DFT results

| compound | symmetry | theory | remark | result |
|---|---|---|---|---|
| Y$_2$CuSi$_3$ | No. 191 | DFT (r2SCAN) | - | shortest Cu–Si distance 2.25 Å; shortest Y–Si distance 3.06 Å |
| Bi$_3$GaS$_6$ | No. 36 | r²SCAN+rVV10 and r²SCAN | signs depend on the cell's orientation | piezoelectric charge coefficient d15 -78.9 pC/N; piezoelectric charge coefficient d24 -46.0 pC/N; piezoelectric charge coefficient d31 -18.4 pC/N; piezoelectric charge coefficient d32 -17.7 pC/N; piezoelectric charge coefficient d33 23.2 pC/N |